Cu2In2SSe3 (P1)
functional: PBEsol
formation energy: -0.43 eV per atom

MgGa2O4 (P4122)
functional: HSE06
computed smallest direct gap: 4.90 eV
computed E_g^SOC: 4.76 eV

BaTaBiO6 (No. 149)
functional: HSE06
second-order elastic constant C33: 85.91 GPa
second-order elastic constant C44: 28.02 GPa
Poisson's ratio (Voigt–Reuss–Hill average): 0.319
polycrystalline longitudinal elastic wave velocity v_l: 4.332 km/s
S-wave velocity of the polycrystalline material: 2.234 km/s
Debye temperature from elastic constants: 292.1 K

Ag3RuI2Cl6 (No. 12)
functional: r2SCAN+rVV10
4d orbital population per Ag atom (occupied states): 9.8
Ag 4d-band center vs. E_F (occupied states): -3.00 eV
4d orbital population per Ru atom (occupied states): 6.3
Ru 4d-band center vs. E_F (occupied states): -3.51 eV
5p orbital population per I atom (occupied states): 5.3
I 5p-band center vs. E_F (occupied states): -2.14 eV